First-principles data

formula; space group; functional; remark; result
orthorhombic strontium zirconium selenide; Pnma; DFT (r2SCAN); -; "κph,a (300 K, r2SCAN BTE) 0.97 W/mK; b-axis κl at room temperature obtained by solving the BTE with the r²SCAN functional 2.47 W/mK; lattice thermal conductivity κL in the c direction at room temperature from the phonon BTE with the r2SCAN functional 0.84 W/mK; MFP below which phonons contribute 50% of κ_lat at room temperature (r²SCAN, BTE) 7.8 nm; direction-averaged phonon thermal conductivity of the isotopically pure crystal at room temperature from the Boltzmann transport equation with r2SCAN 1.44 W/mK; 4ph scattering rate Γ_4ph normalised by the total rate for heat-carrying modes at room temperature (BTE with r2SCAN force constants) 10.8 %"
orthorhombic strontium zincate; Pnma; DFT (r2SCAN); -; "κph,a (300 K, r2SCAN BTE) 5.28 W/mK; b-axis κl at room temperature obtained by solving the BTE with the r²SCAN functional 6.50 W/mK; lattice thermal conductivity κL in the c direction at room temperature from the phonon BTE with the r2SCAN functional 3.90 W/mK; MFP below which phonons contribute 50% of κ_lat at room temperature (r²SCAN, BTE) 24.9 nm; direction-averaged phonon thermal conductivity of the isotopically pure crystal at room temperature from the Boltzmann transport equation with r2SCAN 5.28 W/mK; 4ph scattering rate Γ_4ph normalised by the total rate for heat-carrying modes at room temperature (BTE with r2SCAN force constants) 5.6 %"
orthorhombic calcium metagermanate perovskite; -; DFT (r2SCAN); -; "κph,a (300 K, r2SCAN BTE) 8.83 W/mK; b-axis κl at room temperature obtained by solving the BTE with the r²SCAN functional 9.29 W/mK; lattice thermal conductivity κL in the c direction at room temperature from the phonon BTE with the r2SCAN functional 8.39 W/mK; MFP below which phonons contribute 50% of κ_lat at room temperature (r²SCAN, BTE) 31.6 nm; direction-averaged phonon thermal conductivity of the isotopically pure crystal at room temperature from the Boltzmann transport equation with r2SCAN 8.94 W/mK; 4ph scattering rate Γ_4ph normalised by the total rate for heat-carrying modes at room temperature (BTE with r2SCAN force constants) 6.5 %"
monoclinic Mn4RhS8; C2/m; DFT (r2SCAN); without scattering by electrons or spins; "κph,a (300 K, r2SCAN BTE) 5.15 W/mK; b-axis κl at room temperature obtained by solving the BTE with the r²SCAN functional 6.58 W/mK; lattice thermal conductivity κL in the c direction at room temperature from the phonon BTE with the r2SCAN functional 5.30 W/mK; direction-averaged phonon thermal conductivity of the isotopically pure crystal at room temperature from the Boltzmann transport equation with r2SCAN 5.43 W/mK; lattice contribution to the thermal conductivity at room temperature, maximized over direction (Boltzmann equation, r2SCAN functional) 6.58 W/mK"